Simulation summary

[r²SCAN] Ba5RhAu2O (Cmc21): Bader partial charge averaged over Ba sites = 1.16 e, Bader partial charge averaged over Rh sites = -1.64 e, Bader partial charge averaged over Au sites = -1.36 e, Bader partial charge averaged over O sites = -1.45 e
[r²SCAN] La3Fe2Ga9 (Immm): Bader partial charge averaged over La sites = 1.36 e, Bader partial charge averaged over Fe sites = -0.06 e, Bader partial charge averaged over Ga sites = -0.44 e
[r2SCAN+rVV10] Cs6CdCl8 (Fm-3m): Bader partial charge averaged over Cs sites = 0.86 e, Bader partial charge averaged over Cd sites = 1.23 e, Bader partial charge averaged over Cl sites = -0.80 e
[r2SCAN+rVV10] delta-GeS2 (I41/acd): Bader partial charge averaged over Ge sites = 1.41 e, Bader partial charge averaged over S sites = -0.71 e
[r²SCAN] MoFe4Al3 (P4/mmm): Bader partial charge averaged over Mo sites = 0.02 e, Bader partial charge averaged over Fe sites = -1.07 e, Bader partial charge averaged over Al sites = 1.42 e
[r2SCAN+U] Pu7AsCl12 (R-3): Bader partial charge averaged over Pu sites = 1.59 e, Bader partial charge averaged over As sites = -1.74 e, Bader partial charge averaged over Cl sites = -0.78 e
[r²SCAN] Cs2RbCdF6 (Fm-3m): Bader partial charge averaged over Cs sites = 0.93 e, Bader partial charge averaged over Rb sites = 0.91 e, Bader partial charge averaged over Cd sites = 1.63 e, Bader partial charge averaged over F sites = -0.73 e
[r²SCAN] Mg3Pd2Ga2 (R-3m): Bader partial charge averaged over Mg sites = 1.55 e, Bader partial charge averaged over Pd sites = -1.99 e, Bader partial charge averaged over Ga sites = -0.34 e